{"formula": "Ag14InAl", "sg": "Amm2", "xc": "DFT (r2SCAN)", "shortest Ag–Ag bond length [Å]": 2.87, "nearest-neighbour Ag–Al distance [Å]": 2.89, "nearest-neighbour Ag–In distance [Å]": 2.90}
{"formula": "Fe5Rh", "sg": "Cmmm, no. 65", "xc": "DFT (r2SCAN)", "shortest Fe–Fe bond length [Å]": 2.46, "nearest-neighbour Fe–Rh distance [Å]": 2.53}
{"formula": "CaY2Pd3Al3", "sg": "Amm2, no. 38", "xc": "DFT (r2SCAN)", "nearest-neighbour Pd–Al distance [Å]": 2.63, "nearest-neighbour Y–Pd distance [Å]": 2.93, "nearest-neighbour Ca–Pd distance [Å]": 2.96}
{"formula": "BaAg4Ga2", "sg": "Cmmm, no. 65", "xc": "DFT (r2SCAN)", "nearest-neighbour Ag–Ga distance [Å]": 2.67, "nearest-neighbour Ba–Ag distance [Å]": 3.50}
{"formula": "Cs2ZnV3F12", "sg": "R-3m, no. 166", "xc": "r2SCAN+U", "nearest-neighbour V–F distance [Å]": 1.96, "nearest-neighbour Zn–F distance [Å]": 2.02, "nearest-neighbour Cs–F distance [Å]": 3.17}
{"formula": "Ba6As2ON", "sg": "P21/c, no. 14", "xc": "r2SCAN+rVV10", "nearest-neighbour Ba–N distance [Å]": 2.70, "nearest-neighbour Ba–O distance [Å]": 2.72, "nearest-neighbour Ba–As distance [Å]": 3.30}
{"formula": "Rb2Mg2HF5", "sg": "P4/mmm, no. 123", "xc": "DFT (r2SCAN)", "nearest-neighbour Mg–F distance [Å]": 2.03, "nearest-neighbour Mg–H distance [Å]": 2.03, "nearest-neighbour Rb–F distance [Å]": 2.87}
{"formula": "C15H13Cl3N4O3S", "sg": "P-1, no. 2", "xc": "r2SCAN+rVV10", "nearest-neighbour H–N distance [Å]": 1.01, "nearest-neighbour C–H distance [Å]": 1.08, "nearest-neighbour C–O distance [Å]": 1.23, "nearest-neighbour C–N distance [Å]": 1.32, "shortest C–C bond length [Å]": 1.38, "nearest-neighbour C–S distance [Å]": 1.65}
{"formula": "MgTiRhIn", "sg": "F-43m, no. 216", "xc": "DFT (r2SCAN)", "nearest-neighbour Mg–In distance [Å]": 2.78, "nearest-neighbour Mg–Ti distance [Å]": 2.78, "nearest-neighbour Ti–Rh distance [Å]": 2.78}
{"formula": "Ca6N3ICl2", "sg": "P-3m1, no. 164", "xc": "DFT (r2SCAN)", "nearest-neighbour Ca–N distance [Å]": 2.46, "nearest-neighbour Ca–Cl distance [Å]": 2.96, "nearest-neighbour Ca–I distance [Å]": 3.26}
{"formula": "Ca2SnS4", "sg": "Cmmm, no. 65", "xc": "r2SCAN+rVV10", "nearest-neighbour Sn–S distance [Å]": 2.58, "nearest-neighbour Ca–S distance [Å]": 2.80}
{"formula": "La4Ag3Sn", "sg": "I4/mmm, no. 139", "xc": "DFT (r2SCAN)", "nearest-neighbour La–Ag distance [Å]": 3.28, "nearest-neighbour La–Sn distance [Å]": 3.36}
{"formula": "Y(SH)S", "sg": "P21/m", "xc": "DFT (r2SCAN)", "nearest-neighbour H–S distance [Å]": 1.34, "nearest-neighbour Y–S distance [Å]": 2.73}
{"formula": "ScNi4Rh", "sg": "F-43m", "xc": "DFT (r2SCAN)", "shortest Ni–Ni bond length [Å]": 2.35, "nearest-neighbour Ni–Rh distance [Å]": 2.77, "nearest-neighbour Sc–Ni distance [Å]": 2.78}
{"formula": "LaPt2AlSi", "sg": "P4/nmm, no. 129", "xc": "DFT (r2SCAN)", "nearest-neighbour Pt–Si distance [Å]": 2.42, "nearest-neighbour Pt–Al distance [Å]": 2.57, "nearest-neighbour La–Pt distance [Å]": 3.25}
{"formula": "Cs3Zn(NO3)I4", "sg": "Pnma, no. 62", "xc": "r2SCAN+rVV10", "nearest-neighbour N–O distance [Å]": 1.25, "nearest-neighbour Zn–I distance [Å]": 2.60, "nearest-neighbour Cs–O distance [Å]": 2.99}